{"compound": "ZrTiSe4", "space_group": "P2/m", "system": "+1.5% isotropic strain within the (100) plane", "method": "rVV10", "remark": "doubtful: the average over energy may be far from the value at the Fermi level itself, and can even change the other way", "electronic DOS in a window of about ±0.2 eV centered on the Fermi energy [states/eV per atom]": 0.221}
{"compound": "TiAl", "space_group": "Pnma", "measured": "TiAl (P4/mmm): shear modulus 61.6 GPa (single crystal, unrelaxed, resolved on {111}<11-2> slip system, from measured elastic constants); TiAl (γ, P4/mmm): Young's modulus 175 GPa, Poisson's ratio 0.238", "method": "r2SCAN", "electronic DOS in a window of about ±0.2 eV centered on the Fermi energy [states/eV per atom]": 0.560, "arithmetic mean of the Voigt and Reuss shear moduli [GPa]": 73.88, "Hill-averaged Young's modulus [GPa]": 184.7, "energy relative to the P4/mmm phase [meV/atom]": 24.47, "Poisson's ratio νH in the Hill approximation": 0.250, "longitudinal acoustic velocity (polycrystalline average) [km s⁻¹]": 7.566}